DFT results

| formula | space group | functional | remark | cell volume (Z = 4) [Å³] |
|---|---|---|---|---|
| monoclinic Cs2ZnGe3S8 | P2_1/c, no. 14 | PBE+D3 | it relaxed far from the starting structure | 1529 |